Computed values

| Crystal | Space group | Method | Volume of the unit cell (Z = 1) [Å³] |
|---|---|---|---|
| Al3Mg3RhSi2 | P-62m, No. 189 | DFT-r2SCAN | 152.5 |